Simulation summary

AlN / DFT-HSE06 / unit cell volume 41.48 Å³ / number of formula units Z 2
LN-type ZnTiO3 / r²SCAN+U / unit cell volume (hexagonal axes) 308.1 Å³ / number of atoms in the cell 30
TiPtS2Se2 (P3m1) / PBE+D3(BJ) / unit cell volume (Z = 1) 120.0 Å³ / volume per atom 20.00 Å³
SrMo2O6 (P2_1/m) / DFT-r2SCAN / unit cell volume 261.2 Å³ / number of atoms in the cell 18
Ba2ZrRuO6 (C2/m) / MACE-MPA-0 (machine-learned potential) / unit cell volume 293.5 Å³ / number of formula units Z 2
Rb2NaMoF6 (Fm-3m) / DFT-PBEsol / unit cell volume (Z = 4) 636.0 Å³
Li2CrMoF8 (Cmmm) / DFT-PBE / unit cell volume 287.0 Å³ / number of formula units Z 2
BaSrGe4Sb4 (P2/m) / DFT-r2SCAN / unit cell volume (10 atoms) 295.9 Å³